Simulation summary

AgCuPS₄ [I-4] was studied in r2SCAN, where its isochoric heat capacity (50 K) equals 51.1 J/(mol K), its isochoric heat capacity (100 K) equals 92.4 J/(mol K), its isochoric heat capacity (200 K) equals 135.8 J/(mol K), its isochoric heat capacity (298 K) equals 153.3 J/(mol K), its isochoric heat capacity (600 K) equals 168.7 J/(mol K) and its isochoric heat capacity (1000 K) equals 172.2 J/(mol K). CoSc₂TiO₆ [R3] was studied in r2SCAN+U, where its isochoric heat capacity (50 K) equals 16 J/(mol K), its isochoric heat capacity (100 K) equals 64 J/(mol K), its isochoric heat capacity (200 K) equals 147 J/(mol K), its isochoric heat capacity (298 K) equals 190 J/(mol K), its isochoric heat capacity (600 K) equals 232 J/(mol K) and its isochoric heat capacity (1000 K) equals 243 J/(mol K). La₂MgRuO₆ [R-3] was studied in r2SCAN, where its isochoric heat capacity (50 K) equals 37 J/(mol K), its isochoric heat capacity (100 K) equals 89 J/(mol K), its isochoric heat capacity (200 K) equals 163 J/(mol K), its isochoric heat capacity (298 K) equals 200 J/(mol K), its isochoric heat capacity (600 K) equals 235 J/(mol K) and its isochoric heat capacity (1000 K) equals 244 J/(mol K). Within r2SCAN, SrAcAl₃O₇ [Cmm2] is found to have an isochoric heat capacity (50 K) of 36 J/(mol K), an isochoric heat capacity (100 K) of 90 J/(mol K), an isochoric heat capacity (200 K) of 168 J/(mol K), an isochoric heat capacity (298 K) of 215 J/(mol K), an isochoric heat capacity (600 K) of 270 J/(mol K) and an isochoric heat capacity (1000 K) of 288 J/(mol K). MgCdTe₂ [Cm] was studied in r2SCAN+rVV10, where its isochoric heat capacity (50 K) equals 45.2 J/(mol K), its isochoric heat capacity (100 K) equals 72.8 J/(mol K), its isochoric heat capacity (200 K) equals 90.8 J/(mol K), its isochoric heat capacity (298 K) equals 95.6 J/(mol K), its isochoric heat capacity (600 K) equals 98.8 J/(mol K) and its isochoric heat capacity (1000 K) equals 99.2 J/(mol K). Within r2SCAN, potassium pentavanadate (K3V5O14) [P31m] is found to have an isochoric heat capacity (50 K) of 106 J/(mol K), an isochoric heat capacity (100 K) of 209 J/(mol K), an isochoric heat capacity (200 K) of 339 J/(mol K), an isochoric heat capacity (298 K) of 411 J/(mol K), an isochoric heat capacity (600 K) of 499 J/(mol K) and an isochoric heat capacity (1000 K) of 528 J/(mol K). Sc₄O [Cmce] was studied in r2SCAN, where its isochoric heat capacity (50 K) equals 19.5 J/(mol K), its isochoric heat capacity (100 K) equals 61.5 J/(mol K), its isochoric heat capacity (200 K) equals 100.5 J/(mol K), its isochoric heat capacity (298 K) equals 112.5 J/(mol K), its isochoric heat capacity (600 K) equals 121.5 J/(mol K) and its isochoric heat capacity (1000 K) equals 123.5 J/(mol K). Sn₄As₃ [R-3m] was studied in r2SCAN+rVV10, where its isochoric heat capacity (50 K) equals 86.1 J/(mol K), its isochoric heat capacity (100 K) equals 140.7 J/(mol K), its isochoric heat capacity (200 K) equals 165.2 J/(mol K), its isochoric heat capacity (298 K) equals 170.1 J/(mol K), its isochoric heat capacity (600 K) equals 173.6 J/(mol K) and its isochoric heat capacity (1000 K) equals 174.3 J/(mol K). Within r2SCAN+U, Rb2MnU3O11 [R-3c] is found to have an isochoric heat capacity (50 K) of 80 J/(mol K), an isochoric heat capacity (100 K) of 180 J/(mol K), an isochoric heat capacity (200 K) of 296 J/(mol K), an isochoric heat capacity (298 K) of 350 J/(mol K), an isochoric heat capacity (600 K) of 401 J/(mol K) and an isochoric heat capacity (1000 K) of 415 J/(mol K). NdTiO₃ [Pnma] was studied in r2SCAN+U, where its isochoric heat capacity (50 K) equals 14.5 J/(mol K), its isochoric heat capacity (100 K) equals 40.5 J/(mol K), its isochoric heat capacity (200 K) equals 81.0 J/(mol K), its isochoric heat capacity (298 K) equals 100.0 J/(mol K), its isochoric heat capacity (600 K) equals 117.5 J/(mol K) and its isochoric heat capacity (1000 K) equals 122.0 J/(mol K). Within r2SCAN+U, MnCrSb₂O₈ [Cmmm] is found to have an isochoric heat capacity (50 K) of 18 J/(mol K), an isochoric heat capacity (100 K) of 71 J/(mol K), an isochoric heat capacity (200 K) of 162 J/(mol K), an isochoric heat capacity (298 K) of 215 J/(mol K), an isochoric heat capacity (600 K) of 272 J/(mol K) and an isochoric heat capacity (1000 K) of 289 J/(mol K). ZnRuTeO₆ [P4₂nm] was studied in r2SCAN, where its isochoric heat capacity (50 K) equals 17.1 J/(mol K), its isochoric heat capacity (100 K) equals 59.4 J/(mol K), its isochoric heat capacity (200 K) equals 127.8 J/(mol K), its isochoric heat capacity (298 K) equals 166.5 J/(mol K), its isochoric heat capacity (600 K) equals 206.1 J/(mol K) and its isochoric heat capacity (1000 K) equals 217.8 J/(mol K). Within r2SCAN, AgTeO4 [P21/c] is found to have an isochoric heat capacity (50 K) of 17.4 J/(mol K), an isochoric heat capacity (100 K) of 47.4 J/(mol K), an isochoric heat capacity (200 K) of 90.6 J/(mol K), an isochoric heat capacity (298 K) of 114.6 J/(mol K), an isochoric heat capacity (600 K) of 138.6 J/(mol K) and an isochoric heat capacity (1000 K) of 145.8 J/(mol K). Ba₂HBr₂F [P-4m2] was studied in r2SCAN+rVV10, where its isochoric heat capacity (50 K) equals 59.4 J/(mol K), its isochoric heat capacity (100 K) equals 96.6 J/(mol K), its isochoric heat capacity (200 K) equals 118.2 J/(mol K), its isochoric heat capacity (298 K) equals 128.4 J/(mol K), its isochoric heat capacity (600 K) equals 142.2 J/(mol K) and its isochoric heat capacity (1000 K) equals 146.4 J/(mol K). Within r2SCAN, rubidium hexafluorohafnate (Rb2HfF6) [P-3m1] is found to have an isochoric heat capacity (50 K) of 81.0 J/(mol K), an isochoric heat capacity (100 K) of 133.2 J/(mol K), an isochoric heat capacity (200 K) of 179.1 J/(mol K), an isochoric heat capacity (298 K) of 198.9 J/(mol K), an isochoric heat capacity (600 K) of 216.9 J/(mol K) and an isochoric heat capacity (1000 K) of 221.4 J/(mol K). Within r2SCAN, LiSr₂ReO₆ [I4/m] is found to have an isochoric heat capacity (50 K) of 44 J/(mol K), an isochoric heat capacity (100 K) of 96 J/(mol K), an isochoric heat capacity (200 K) of 161 J/(mol K), an isochoric heat capacity (298 K) of 196 J/(mol K), an isochoric heat capacity (600 K) of 232 J/(mol K) and an isochoric heat capacity (1000 K) of 243 J/(mol K).